1. GdBi in Fm-3m: PET-OMat-S (machine-learned potential) unit cell volume (Z = 4) 264.5 Å³, volume per atom 33.07 Å³
2. PbNbNO2 in I4cm: r2SCAN unit cell volume (20 atoms) 281.4 Å³
3. TaSiP in P4/nmm: HSE03 unit cell volume 89.88 Å³, number of atoms in the cell 6
4. ScLuAl2O6 in P-3m1: PBEsol unit cell volume 107.8 Å³, number of atoms in the cell 10
5. Y4TiAl5 in P4/mmm: PBEsol unit cell volume (Z = 1) 212.4 Å³
6. Ga4PAs2Sb in Pm: PBEsol unit cell volume 191.7 Å³, number of atoms in the cell 8
7. ZrSn2O6 in Cmmm: r2SCAN unit cell volume (36 atoms) 445.3 Å³, volume per atom 12.37 Å³
8. KMgSbBr2Cl4 in C2: r2SCAN unit cell volume (18 atoms) 561.6 Å³, volume per atom 31.20 Å³
9. Li13Ti15C135 in Cmmm: r2SCAN unit cell volume (326 atoms) 3068 Å³
10. alpha-SnS in Pnma: r2SCAN unit cell volume 204.5 Å³, number of atoms in the cell 8
11. PbMoO4 in P-1: r2SCAN unit cell volume (12 atoms) 182.5 Å³, volume per atom 15.21 Å³
12. RbCr3O5 in C2/m: r2SCAN+U unit cell volume 421.9 Å³, number of atoms in the cell 36
13. PtSn5 in I4/mcm: r2SCAN unit cell volume 613.9 Å³, number of formula units Z 4
14. Ti6CuRhPt4 in Fmmm: PET-OMAD-S (machine-learned potential) unit cell volume 703.4 Å³, number of formula units Z 4
15. BeZnSi2P4 in I-4: BLYP unit cell volume (16 atoms) 302.2 Å³
16. NaLiWO4 in Cmcm: r2SCAN unit cell volume 380.0 Å³, number of formula units Z 4
17. In2Ni2Te in P-6m2: r2SCAN unit cell volume 101.0 Å³, number of formula units Z 1, volume per atom 20.19 Å³
18. VW3 in Immm: HSE06 unit cell volume 120.8 Å³, number of formula units Z 2, volume per atom 15.10 Å³
19. TaPt3 in Pmmn: PET-OMat-S (machine-learned potential) unit cell volume 127.0 Å³, number of atoms in the cell 8, volume per atom 15.87 Å³
20. HgTa2O6 in P42/mnm: N12-SX unit cell volume (18 atoms) 231.6 Å³
21. K2SnBr6 in P4/mnc: PET-MAD-S 1.6 (machine-learned potential) unit cell volume (18 atoms) 593.7 Å³, volume per atom 32.98 Å³
22. Sr2SiS8O28 in P21/c: r2SCAN unit cell volume 1113 Å³, number of atoms in the cell 78, volume per atom 14.27 Å³
23. Ir3Ga in Fm-3m: PBEsol unit cell volume (16 atoms) 230.1 Å³, volume per atom 14.38 Å³
24. RhPb2 in Fm-3m: MACE-MPA-0 (machine-learned potential) unit cell volume (12 atoms) 301.3 Å³